DFT results

r2SCAN+U run on Cs3Cu5O4 in #4 finished: shear modulus of elasticity = 7 GPa, tensile modulus = 19 GPa
r2SCAN+rVV10 with HSE06 band edges run on CsO (013) (Immm) on a RbH (100) (Fm-3m) substrate finished: valence band offset of CsO with respect to RbH = 2.30 eV, conduction band offset of CsO with respect to RbH = 1.63 eV
an estimate of Ce³⁺'s light (r2SCAN+U ΔSCF and a learned potential's force constants, scaled to measurement) run on strontium monoaluminate in #5 finished: est. Ce(III) 5d-to-4f transition energy in emission = 3.45 eV
r2SCAN run on caesium hexafluorobromate in #148 finished: electron effective mass m* = 7.10 m_0
a learned potential, Reuss's bound at 300 K, on a structure that the potential relaxed and DFT didn't run on Mg3WO6 in Pc finished: MLIP-predicted bulk modulus (Reuss average) at 300 K = 152.0 GPa
r2SCAN+rVV10 run on Tl2GaBr3 in #71 finished: Tl 6s electron count per atom (filled states) = 1.9, occupied Tl 6s band centre relative to the VBM = -4.22 eV, Tl 6p electron count per atom (filled states) = 0.8, Ga 4s electron count per atom (filled states) = 1.9, occupied Ga 4s band centre relative to the VBM = -3.36 eV, Ga 4p electron count per atom (filled states) = 0.9
r2SCAN run on HfFe4Al8 in #139 finished: mean Bader effective charge QB of Hf = 1.39 e, mean Bader effective charge QB of Fe = -2.46 e, mean Bader effective charge QB of Al = 1.06 e
r2SCAN run on Ta2Zn3Ga14Ge in #166 finished: theoretical density = 8.05 g/cm3, energy relative to competing phases = 160 meV/atom, cohesive energy = 3.13 eV/atom, N(EF) = 0.37 per eV per atom
r2SCAN with spin–orbit coupling run on La2GeNbN5 in #36 finished: hole-band spin splitting = 8 meV, spin splitting of the conduction band = 0.00 meV
PBEsol+DMFT run on H8CdCuO4Cl4 in #2, N atom occupying an O lattice site (2-fold site), 1 in 8 finished: largest local d moment surviving at long times in the paramagnet = 0.826 μB, largest instantaneous d-shell moment m_inst = 0.921 μB
HSE06 with spin–orbit coupling run on carbon in #166, conduction-band electrons finished: Seebeck coefficient at 300 K and a carrier concentration of 1e+18 cm⁻³ = -6 μV K⁻¹, Seebeck coefficient at 300 K and a carrier concentration of 1e+19 cm⁻³ = -17 μV K⁻¹, Seebeck coefficient at 300 K and a carrier concentration of 1e+20 cm⁻³ = -47 μV K⁻¹
HSE06 run on Cu8GeTeS5 in #31 finished: computed band gap Eg = 1.52 eV